intermetallic Nb6Cr7 (R-3m, no. 166)
functional: DFT (r2SCAN)
energy above the hull (EAH): 160 meV per atom
atomisation energy per atom: 4.69 eV per atom
electronic density of states at the Fermi level N(EF): 0.93 per eV per atom
γ_band: 28.5 mJ/(mol K²)
theoretical density: 7.96 g/cm^3

strontium palladium antimonide (Sr2Pd12Sb7) (P-3, no. 147)
functional: DFT (r2SCAN)
energy above the hull (EAH): 8 meV per atom
atomisation energy per atom: 3.99 eV per atom
electronic density of states at the Fermi level N(EF): 0.48 per eV per atom
γ_band: 23.5 mJ/(mol K²)
theoretical density: 9.09 g/cm^3
E_form (SOC): -0.617 eV per atom